{"formula": "orthorhombic ZrTaC₂ (zirconium tantalum carbide)", "sg": "#59", "case": "(010) facet, film 9.1 angstroms in thickness", "xc": "r2SCAN+rVV10", "remark": "doubtful: it includes the strain energy of another functional's geometry", "γ_surf [J m-2]": 1.8}
{"formula": "rhombohedral MgIr₃B (magnesium iridium boride)", "sg": "#166", "xc": "r²SCAN", "width of the energy range where the principal components of Re ε differ in sign [eV]": 0.00, "average interband contribution to Im(ε) in the 800–2500 nm range": 43}